DFT results

r²SCAN+U run on KV(SO4)2 (R-3, #148) finished: 1D u_rms(K) at 298 K = 0.164 Å, 1D u_rms(V) at 298 K = 0.093 Å, 1D u_rms(S) at 298 K = 0.094 Å, 1D u_rms(O) at 298 K = 0.118 Å
r2SCAN meta-GGA run on Ca2BeGe2O7 (P-421m) finished: 1D u_rms(Ca) at 298 K = 0.108 Å, 1D u_rms(Be) at 298 K = 0.094 Å, 1D u_rms(Ge) at 298 K = 0.077 Å